PBEsol+DMFT run on Ni₃Si (Fm-3m, No. 225) finished: Sommerfeld coefficient γ = 7.572 mJ/(mol K²)
PBEsol+DMFT run on ordered WVS₀.₅Se₃.₅ (P3m1, No. 156) finished: Sommerfeld coefficient γ = 15.354 mJ/(mol K²)
PBEsol+DMFT run on Mn₃Rh (P-4m2, No. 115) finished: Sommerfeld coefficient γ = 54.64 mJ/(mol K²)
PBEsol+DMFT run on Ba2HfNbO6 (Fm-3m), +3% biaxial strain in the (111) plane, other dimensions held finished: Sommerfeld coefficient γ = 13.54 mJ/(mol K²)
PBEsol+DMFT run on Co2Cu3Au3 (P2/m) finished: Sommerfeld coefficient γ = 146.88 mJ/(mol K²)
PBEsol+DMFT run on Ta₂Co (I4/mcm, No. 140), ε_biax = -3% in the (001) plane finished: Sommerfeld coefficient γ = 6.573 mJ/(mol K²)
PBEsol+DMFT run on Ta₂CoNiSi₂ (R-3m, No. 166) finished: Sommerfeld coefficient γ = 20.274 mJ/(mol K²)
PBEsol+DMFT run on Ti₂IrAg (P4/mmm, No. 123) finished: Sommerfeld coefficient γ = 13.360 mJ/(mol K²)
PBEsol+DMFT run on Li₂RuO₃ (C2/c, No. 15), C2 configuration, 56% heteroatomic pairs finished: Sommerfeld coefficient γ = 27.780 mJ/(mol K²)
PBEsol+DMFT run on B2 FeAl finished: Sommerfeld coefficient γ = 11.098 mJ/(mol K²)
PBEsol+DMFT run on Ti₂S₃ (Immm, No. 71) finished: Sommerfeld coefficient γ = 7.850 mJ/(mol K²)
PBEsol+DMFT run on TiCoIrAl (P4₂22, No. 93) finished: Sommerfeld coefficient γ = 18.996 mJ/(mol K²)
PBEsol+DMFT run on C54 TiSi₂, ε_biax = -1.6% in the (100) plane finished: Sommerfeld coefficient γ = 2.814 mJ/(mol K²) [observed: unstrained TiSi2 (face-centred orthorhombic, Fddd): Sommerfeld coefficient 3.36 mJ/(mol K²) (single crystal, low-temperature heat capacity)]
PBEsol+DMFT run on CoNi2Cu2Al5 (P4mm) finished: Sommerfeld coefficient γ = 15.46 mJ/(mol K²)
PBEsol+DMFT run on Ti₆PdPt (Pm-3, No. 200) finished: Sommerfeld coefficient γ = 35.104 mJ/(mol K²)
PBEsol+DMFT run on Ru2Co2Cu2AlGa (P4mm), 2 + 2 superlattice finished: Sommerfeld coefficient γ = 40.928 mJ/(mol K²)